ScInN₂ (Cm) by PBE -> cell volume V (16 atoms) 243.0 Å³
La₂Cu₂Ag (I4/mmm) by PBE -> unit cell volume 237.1 Å³, number of atoms in the cell 10
SiAs₄S₈ (I4̄) by r2SCAN+rVV10 -> volume of the unit cell 678.1 Å³, number of formula units Z 2, volume per atom 26.08 Å³
NaAu(SH)₂ (C2) by r2SCAN -> cell volume 230.9 Å³, number of formula units Z 2
Au₂Al₂SeTe₃ (C2) by SG4 -> cell volume V 444.9 Å³, number of formula units Z 2
CuAu-type InGaAs₂ by PBEsol -> cell volume 101.6 Å³, number of atoms in the cell 4, volume per atom 25.39 Å³
Be₅P₄F₁₀ (P4̄m2) by r2SCAN+rVV10 -> cell volume (19 atoms) 274.9 Å³
Ta2Nb3N5 (R-3m) by PBE -> cell volume V (hexagonal axes, 30 atoms) 324.2 Å³
LaIrF₆ (Fm3̄m) by r2SCAN -> cell volume V 646.4 Å³, number of atoms in the cell 32, volume per atom 20.20 Å³
double perovskite La₂MnCrO₆ by r2SCAN+U -> conventional cell volume (Z = 2) 240.4 Å³
Ta₅VN₆ (P6̄) by BLYP -> cell volume (12 atoms) 139.8 Å³
ScIrS₃ (P2₁/m) by r2SCAN+rVV10 -> cell volume 192.4 Å³, number of atoms in the cell 10
Sc5RhPt4 (P4/mmm) by r2SCAN -> conventional cell volume (Z = 1) 174.9 Å³, volume per atom 17.49 Å³
Cu₄ClI₃ (Cm) by PBEsol -> volume of the conventional unit cell 389.1 Å³, number of formula units Z 2
AgBa3N (P63/mmc) by PET-OMAD-S (machine-learned potential) -> volume of the conventional unit cell (Z = 2) 337.2 Å³, volume per atom 33.72 Å³
Ca₂LaGeN (P4/mmm) by PBEsol -> unit cell volume 112.5 Å³, number of atoms in the cell 5
Mn₅Se₄Br₂ (C2) by r2SCAN+rVV10 -> unit-cell volume (22 atoms) 554.8 Å³
Nb4CoS8 (P63/mmc) by MACE-MPA-0 (machine-learned potential) -> unit cell volume (Z = 2) 460.0 Å³
TiTaNi₂Al₄ (Pmm2) by EAM (force field) (remark: doubtful: it relaxed to a cell whose proportions differ from the given one's by over 8%) -> unit cell volume (Z = 1) 124.8 Å³
B1 tantalum(IV) carbide by PBEsol -> conventional cell volume 87.72 Å³, number of atoms in the cell 8
orthorhombic perovskite lanthanum scandium oxide by r2SCAN -> unit cell volume 266.4 Å³, number of atoms in the cell 20
Na3LuO3 (Pm-3m) by PBEsol -> unit cell volume 96.20 Å³, number of formula units Z 1
RbNaSe₂ (P6₃/mmc) by r2SCAN+rVV10 -> unit-cell volume (8 atoms) 258.6 Å³
akimotoite (MgSiO3) (R-3) by revPBE+D3 -> cell volume V (hexagonal axes, Z = 6) 264.6 Å³
Rb₂CdZnP₂ (P6̄m2) by r2SCAN+rVV10 -> unit cell volume 166.4 Å³, number of formula units Z 1
SnSiO₄ (Ima2) by PBEsol -> volume of the unit cell 565.1 Å³, number of atoms in the cell 24, volume per atom 23.55 Å³
Zr₃PO (R3̄) by PBEsol -> unit-cell volume (hexagonal axes) 507.3 Å³, number of atoms in the cell 30, volume per atom 16.91 Å³
ZnCd₄S₄Te (I4̄) by PBEsol -> unit cell volume 500.4 Å³, number of atoms in the cell 20
Sc₄GeS₃ (I4/mmm) by SevenNet-0 (machine-learned potential) -> unit cell volume 297.7 Å³, number of atoms in the cell 16, volume per atom 18.61 Å³
aluminium antimonide (F4̄3m) by PBEsol -> unit-cell volume (Z = 4) 232.9 Å³
CaY₃Se₃ (Pm3̄m) by r2SCAN -> unit-cell volume 187.4 Å³, number of formula units Z 1, volume per atom 26.77 Å³
Nb₃W₃Al₂ (R32) by r2SCAN -> unit cell volume (hexagonal axes, Z = 3) 391.7 Å³